Calculated properties

Ge2ZrHfO6 (space group P4/mmm) was studied in SevenNet-0 (machine-learned potential), where its unit cell volume equals 139.7 Å³, its number of formula units Z equals 1 and its volume per atom equals 13.97 Å³.
LiTiRhSi (space group F-43m) was studied in PET-OMAD-S+D3(BJ) (machine-learned potential), where its volume of the unit cell equals 199.4 Å³ and its number of formula units Z equals 4.
Ca2CoO2Cl2 (space group I4/mmm) was studied in MACE-MPA-0 (machine-learned potential), where its volume of the unit cell equals 233.4 Å³ and its number of atoms in the cell equals 14.
Within DFT-PBEsol, SnSi2Ge3 (space group Imm2) is found to have a unit cell volume (12 atoms) of 280.4 Å³.